DFT results

* CsAgTe (cesium silver telluride) (P4/nmm), element: Ag: PBEsol, harmonic frequency of the lowest optical phonon at the zone's centre by PBEsol (negative if imaginary) -8 cm⁻¹, highest phonon at Γ without the LO shift by PBEsol 113 cm⁻¹, lowest phonon among the waves that double the cell (negative if imaginary) by PBEsol -9 cm⁻¹, most imaginary phonon (negative, or 0 if there is none) by PBEsol -9 cm⁻¹, top of the phonon spectrum by PBEsol 119 cm⁻¹
* vacancy-ordered double perovskite cesium tellurium iodide, element: Cs: PBEsol, harmonic frequency of the lowest optical phonon at the zone's centre by PBEsol (negative if imaginary) 12 cm⁻¹, highest phonon at Γ without the LO shift by PBEsol 161 cm⁻¹, lowest phonon among the waves that double the cell (negative if imaginary) by PBEsol 14 cm⁻¹, most imaginary phonon (negative, or 0 if there is none) by PBEsol 0 cm⁻¹, top of the phonon spectrum by PBEsol 179 cm⁻¹, mean phonon frequency by PBEsol 61 cm⁻¹
* CsSrHTe (P-6m2), element: Sr: PBEsol, harmonic frequency of the lowest optical phonon at the zone's centre by PBEsol (negative if imaginary) 50 cm⁻¹, highest phonon at Γ without the LO shift by PBEsol 764 cm⁻¹, lowest phonon among the waves that double the cell (negative if imaginary) by PBEsol 31 cm⁻¹, most imaginary phonon (negative, or 0 if there is none) by PBEsol 0 cm⁻¹, top of the phonon spectrum by PBEsol 965 cm⁻¹, mean phonon frequency by PBEsol 214 cm⁻¹